DFT results

Within r2SCAN, trigonal Ta4NbTiC3 [No. 156] is found to have an energy of formation of -0.72 eV/atom.

Within r²SCANh, Ca4TiN4 [P-1] is found to have an energy of formation of -1.35 eV/atom.

Within PET-OMAD-S (machine-learned potential), orthorhombic SrCa2As2P [No. 38] is found to have an energy of formation of -1.09 eV/atom.

Within PBEsol, orthorhombic Y2AuAg [No. 38] is found to have an energy of formation of -0.61 eV/atom.

Within PBEsol, orthorhombic CrTh2N3 [No. 71] is found to have an energy of formation of -1.49 eV/atom.

rhombohedral CdSnAs2 [No. 160] was studied in r²SCAN+rVV10, where its energy of formation equals -0.11 eV/atom. In experiments on CdSnAs2 (I-42d), the formation enthalpy is -0.157 eV/atom.

tetragonal Sc5SbTe4 [No. 87] was studied in r²SCAN+rVV10, where its energy of formation equals -1.28 eV/atom.

cubic perovskite TlMnCl3 [Pm-3m] was studied in r2SCAN, where its energy of formation equals -1.47 eV/atom.